Simulation summary

BrCaH2N (space group Imma)
functional: the Bethe-Salpeter equation (on r²SCAN's bands)
S_1 exciton binding energy (BSE): 0.663 eV
energy of the first bright exciton relative to the lowest singlet exciton: 0.000 meV
total oscillator strength density of the lowest-lying bright exciton: 0.85 per nm³
oscillator strength of the first bright exciton along its strongest polarization direction: 2.5 per nm³

ClCs2NO2 (space group Pmc2_1)
functional: the Bethe-Salpeter equation (on r²SCAN's bands)
S_1 exciton binding energy (BSE): 3.821 eV
exchange splitting between the lowest singlet and triplet excitons: 1091.7 meV

C8N6Zn (space group Pmna)
functional: the Bethe-Salpeter equation (on r²SCAN's bands)
S_1 exciton binding energy (BSE): 2.035 eV
energy of the first non-dark singlet exciton relative to the lowest singlet: 1324 meV
singlet–triplet exchange splitting of the lowest exciton: 210.9 meV

CdH2O2 (space group Cmc2_1)
functional: the Bethe-Salpeter equation (on r²SCAN's bands)
S_1 exciton binding energy (BSE): 0.410 eV
singlet–triplet exchange splitting of the lowest exciton: 41.1 meV

Cl6OSeW (space group C2)
functional: the Bethe-Salpeter equation (on r²SCAN's bands)
S_1 exciton binding energy (BSE): 0.553 eV
energy of the first bright exciton relative to the lowest singlet exciton: 0.000 meV
total oscillator strength density of the lowest-lying bright exciton: 1.04 per nm³
singlet–triplet exchange splitting of the lowest exciton: 45.1 meV

delta-BrH4N
functional: the Bethe-Salpeter equation (on r²SCAN's bands)
S_1 exciton binding energy (BSE): 0.553 eV
energy of the first bright exciton relative to the lowest singlet exciton: 0.000 meV
total oscillator strength density of the lowest-lying bright exciton: 6.73 per nm³

Cs2HfF6 (space group Fm-3m), gap: HSE06
functional: the Bethe-Salpeter equation (on r²SCAN's bands)
S_1 exciton binding energy (BSE): 3.428 eV
energy of the first bright exciton relative to the lowest singlet exciton: 91 meV
total oscillator strength density of the lowest-lying bright exciton: 0.62 per nm³
oscillator strength of the first bright exciton along its strongest polarization direction: 0.6 per nm³
singlet–triplet exchange splitting of the lowest exciton: 360.3 meV

B2F4H4Li2 (space group P-4), gap: G0W0
functional: the Bethe-Salpeter equation (on r²SCAN's bands)
S_1 exciton binding energy (BSE): 2.037 eV
energy of the first bright exciton relative to the lowest singlet exciton: 30 meV
energy of the first non-dark singlet exciton relative to the lowest singlet: 30 meV
total oscillator strength density of the lowest-lying bright exciton: 0.79 per nm³
oscillator strength of the first bright exciton along its strongest polarization direction: 2.4 per nm³
singlet–triplet exchange splitting of the lowest exciton: 718.3 meV

KLaS2 (space group R-3m), gap: HSE06
functional: the Bethe-Salpeter equation (on r²SCAN's bands)
S_1 exciton binding energy (BSE): 0.547 eV
energy of the first bright exciton relative to the lowest singlet exciton: 0.000 meV
total oscillator strength density of the lowest-lying bright exciton: 0.17 per nm³
oscillator strength of the first bright exciton along its strongest polarization direction: 0.3 per nm³
singlet–triplet exchange splitting of the lowest exciton: 135.5 meV

dolomite-type BaTi(BO3)2 (space group R-3)
functional: the Bethe-Salpeter equation (on r²SCAN's bands)
S_1 exciton binding energy (BSE): 1.161 eV
energy of the first bright exciton relative to the lowest singlet exciton: 488 meV
energy of the first non-dark singlet exciton relative to the lowest singlet: 488 meV
total oscillator strength density of the lowest-lying bright exciton: 0.20 per nm³
oscillator strength of the first bright exciton along its strongest polarization direction: 0.3 per nm³
singlet–triplet exchange splitting of the lowest exciton: 48.0 meV

HgTeF6 (space group R3)
functional: the Bethe-Salpeter equation (on r²SCAN's bands)
S_1 exciton binding energy (BSE): 1.163 eV
energy of the first bright exciton relative to the lowest singlet exciton: 0.000 meV
total oscillator strength density of the lowest-lying bright exciton: 1.82 per nm³
singlet–triplet exchange splitting of the lowest exciton: 481.4 meV

Cl3GaMg (space group Pm-3m), gap: G0W0
functional: the Bethe-Salpeter equation (on r²SCAN's bands)
S_1 exciton binding energy (BSE): 0.515 eV
energy of the first bright exciton relative to the lowest singlet exciton: 0.000 meV
energy of the first non-dark singlet exciton relative to the lowest singlet: 0.000 meV
total oscillator strength density of the lowest-lying bright exciton: 15.16 per nm³
oscillator strength of the first bright exciton along its strongest polarization direction: 15.2 per nm³